| Compound | Space group | System | Theory | Result |
|---|---|---|---|---|
| Sc2Co3Ga | R-3m | at 10 GPa | PBEsol | lowest optical phonon at the zone centre (negative if imaginary) 121.1 cm⁻¹ |
| ZnGa2S2TeSe | P1 | - | SCAN | calculated band gap 1.87 eV |
| Mg5TiSn2 | C222 | - | PBEsol | lowest optical phonon at the zone centre (negative if imaginary) 71.52 cm⁻¹ |
| TaCoAu2 | P4mm | - | r2SCAN | density 16.5 g/cm³ |